Computed values

Task: estimate the MACE-MPA-0+D3(BJ) (machine-learned potential) result for ZrS5 (space group Cmcm).
Answer: volume of the unit cell 545.6 Å³ and number of atoms in the cell 24

Task: estimate the r2SCAN+rVV10 result for orthorhombic HgSe (mercuric selenide) (space group Pnma, No. 62).
Answer: conventional cell volume (Z = 4) 218.9 Å³

Task: estimate the DFT-r2SCAN result for Ti2SbTe2 (space group P63/mmc).
Answer: unit cell volume 260.3 Å³, number of atoms in the cell 10 and volume per atom 26.03 Å³

Q: What does r2SCAN+SOC give for trigonal C₅Si₂Sn (space group P3m1, No. 156)?
A: The unit-cell volume is 87.62 Å³, the number of formula units Z is 1 and the volume per atom is 10.95 Å³.

Q: What does DFT-r2SCAN give for K8NaLi3P4 (space group Imm2)?
A: The unit cell volume is 900.6 Å³ and the number of formula units Z is 2.

Q: What does DFT-PBEsol give for orthorhombic lanthanum rhodium indium boride (La₁₆Rh₁₅In₈B) (space group Imm2, No. 44)?
A: The unit cell volume (80 atoms) is 1801 Å³ and the volume per atom is 22.51 Å³.

Q: What does DFT-r2SCAN give for monoclinic lanthanum gallium chromium oxide (La₃Ga₂CrO₉) (space group C2, No. 5)?
A: The volume of the unit cell is 706.2 Å³ and the number of formula units Z is 4.

Task: estimate the DFT-r2SCAN result for Cu2CdGeSe2S2 (space group Fmm2).
Answer: cell volume 684.6 Å³ and number of atoms in the cell 32

Task: estimate the SCAN result for orthorhombic Ge₄SSe₃ (space group Pmmm, No. 47).
Answer: unit cell volume 172.1 Å³ and number of formula units Z 1

Task: estimate the DFT-PBEsol result for NbVSe5 (space group Pnma).
Answer: cell volume 885.1 Å³ and number of atoms in the cell 28

Q: What does mBEEF give for cubic calcium indium oxide (Ca₃InO) (space group Pm-3m, No. 221)?
A: The unit cell volume is 118.8 Å³, the number of formula units Z is 1 and the volume per atom is 23.76 Å³.

Q: What does vdW-DF-cx give for Mg2ScPt3 (space group P4/mmm)?
A: The volume of the conventional unit cell is 96.98 Å³, the number of formula units Z is 1 and the volume per atom is 16.16 Å³.

Task: estimate the PET-OMat-S (machine-learned potential) result for HfIr2 (space group Fd-3m).
Answer: volume of the conventional unit cell (Z = 8) 404.9 Å³

Q: What does DFT-r2SCAN give for orthorhombic Au₆Ag₅In intermetallic (space group Immm, No. 71)?
A: The unit-cell volume is 424.4 Å³, the number of formula units Z is 2 and the volume per atom is 17.68 Å³.

Q: What does DFT-PBEsol give for rhombohedral lead cadmium telluride (PbCdTe₂) (space group R-3m, No. 166)?
A: The volume of the conventional unit cell (hexagonal axes) is 358.2 Å³ and the number of formula units Z is 3.

Task: estimate the r2SCAN+D3 result for wolframite-type MgWO4 (space group P2/c).
Answer: unit cell volume (Z = 2) 129.8 Å³

Task: estimate the DFT-r2SCAN result for orthorhombic Cl₃Cs₂FGe (space group Pnma, No. 62).
Answer: cell volume V (Z = 4) 920.9 Å³

Q: What does vdW-DF-cx give for monoclinic BaCCl (space group C2/m, No. 12)?
A: The cell volume V (12 atoms) is 320.8 Å³ and the volume per atom is 26.73 Å³.

Task: estimate the DFT-r2SCAN result for triclinic barium iridium oxide (BaIrO₄) (space group P-1, No. 2).
Answer: unit-cell volume 197.4 Å³ and number of atoms in the cell 12

Q: What does DFT-r2SCAN give for zircon-type LuVO4 (space group I41/amd)?
A: The volume of the conventional unit cell is 307.9 Å³, the number of formula units Z is 4 and the volume per atom is 12.83 Å³.

Task: estimate the revTPSS result for cubic UAl₃ (uranium trialuminide) (space group Pm-3m, No. 221).
Answer: unit cell volume 76.16 Å³ and number of atoms in the cell 4

Task: estimate the PET-OMAD-S (machine-learned potential) result for LiGaTe2 (space group R-3m).
Answer: cell volume V (hexagonal axes, 12 atoms) 285.4 Å³

Q: What does DFT-HSE06 give for orthorhombic sodium silver aluminum phosphide (Na₂AgAlP₂) (space group Ibam, No. 72)?
A: The cell volume V (24 atoms) is 473.0 Å³.

Task: estimate the DFT-r2SCAN result for tetragonal lanthanum scandium oxide (La₂Sc₂O) (space group P4/mmm, No. 123).
Answer: cell volume 120.8 Å³ and number of atoms in the cell 5